Crystal	Symmetry	Case	Functional	WGP ER (λ = 405 nm) [dB]	WGP transmittance at 405 nm [%]
Zn2IrOs3Ta2	Pn-3m, #224	gap: HSE06, wavelength: 405, period: 100, width: 30, height: 150	Meep, on r2SCAN	53.3	60